{"compound": "hexagonal Al₆Ni₃CoW₆", "space_group": "P6̄", "method": "PBEsol", "conventional cell volume [Å³]": 228.3, "number of atoms in the cell": 16, "volume per atom [Å³]": 14.27}
{"compound": "rhombohedral MgCaAsCl", "space_group": "R3̄m", "method": "rVV10", "unit cell volume (hexagonal axes) [Å³]": 593.4, "number of atoms in the cell": 24}
{"compound": "hexagonal PtGdSb", "space_group": "P6̄2m", "method": "PBE", "volume of the unit cell [Å³]": 207.4, "number of formula units Z": 3}
{"compound": "monoclinic Zn₅MgS₆", "space_group": "Cm", "method": "PBE", "unit cell volume [Å³]": 495.9, "number of atoms in the cell": 24}
{"compound": "monoclinic Mo₂Hf₄La", "space_group": "C2/m", "method": "r2SCAN", "conventional cell volume [Å³]": 1838, "number of formula units Z": 12}
{"compound": "rhombohedral Ni₂PdMn", "space_group": "R3m", "method": "LDA", "remark": "not the ground state; doubtful", "cell volume V (hexagonal axes, 12 atoms) [Å³]": 133.9}
{"compound": "hexagonal Pd₃Pt₃GeSi₂", "space_group": "P6̄2m", "method": "PET-OMAD-S (machine-learned potential)", "cell volume V [Å³]": 130.9, "number of formula units Z": 1}
{"compound": "monoclinic PtTaTe₄", "space_group": "C2/m", "method": "PBE+D3(BJ)", "unit cell volume [Å³]": 313.2, "number of atoms in the cell": 12}
{"compound": "CuAu-ordered InGaSb2", "space_group": "P-4m2", "method": "SevenNet-l3i5 (machine-learned potential)", "cell volume V [Å³]": 132.4, "number of formula units Z": 1}
{"compound": "tetragonal AlInAu₆", "space_group": "P4/mmm", "method": "r2SCAN", "conventional cell volume [Å³]": 140.9, "number of formula units Z": 1, "volume per atom [Å³]": 17.61}
{"compound": "TiRuO3", "space_group": "R3c", "method": "PBEsol", "unit-cell volume (hexagonal axes, 30 atoms) [Å³]": 300.0}
{"compound": "tetragonal BeRh₂Ti", "space_group": "P4/mmm", "method": "r2SCAN", "volume of the conventional unit cell [Å³]": 50.88, "number of formula units Z": 1}
{"compound": "NbWS4", "space_group": "Cm", "method": "rev-vdW-DF2", "unit cell volume (Z = 2) [Å³]": 220.7, "volume per atom [Å³]": 18.39}
{"compound": "tetragonal RhNiTa₄", "space_group": "I422", "method": "r2SCAN", "conventional cell volume (Z = 2) [Å³]": 194.5}
{"compound": "monoclinic TiBiLiO₄", "space_group": "P2₁/c", "method": "r²SCAN+rVV10", "unit-cell volume [Å³]": 342.4, "number of atoms in the cell": 28, "volume per atom [Å³]": 12.23}
{"compound": "trigonal Zr₂SSeTe₂", "space_group": "P3m1", "method": "r²SCAN+rVV10", "unit-cell volume (6 atoms) [Å³]": 166.0, "volume per atom [Å³]": 27.66}
{"compound": "monoclinic AlSiNSeF₂", "space_group": "P2₁/c", "method": "r²SCAN+rVV10", "volume of the unit cell [Å³]": 717.1, "number of atoms in the cell": 48, "volume per atom [Å³]": 14.94}
{"compound": "tetragonal In₂CoSc₃", "space_group": "P4/mmm", "method": "r2SCAN", "cell volume V (Z = 1) [Å³]": 121.1, "volume per atom [Å³]": 20.18}
{"compound": "zinc-blende ZnS", "space_group": "F4̄3m", "method": "PBE+D3(BJ)", "unit cell volume [Å³]": 154.8, "number of atoms in the cell": 8}
{"compound": "Pb3Ga3TaSi2O14", "space_group": "P321", "method": "r2SCAN", "unit cell volume (Z = 1) [Å³]": 309.8, "volume per atom [Å³]": 13.47}
{"compound": "Ca3Mg2Al", "space_group": "P4/mmm", "method": "PBEsol", "volume of the unit cell [Å³]": 169.4, "number of formula units Z": 1}
{"compound": "tetragonal NbZr₃O", "space_group": "P4/mbm", "method": "r2SCAN", "unit-cell volume [Å³]": 179.4, "number of formula units Z": 2}
{"compound": "monoclinic In₅P₃As₂", "space_group": "C2", "method": "PBEsol", "unit-cell volume [Å³]": 529.0, "number of atoms in the cell": 20}
{"compound": "orthorhombic chromous chloride (CrCl₂)", "space_group": "Pnnm", "method": "revPBE", "remark": "it relaxed far from the starting structure", "conventional cell volume [Å³]": 265.2, "number of atoms in the cell": 6}